| crystal | symmetry | theory | calculated band-gap energy [eV] |
|---|---|---|---|
| orthorhombic Sr2MnGaO5 | Ima2 | HSE06 | 2.88 |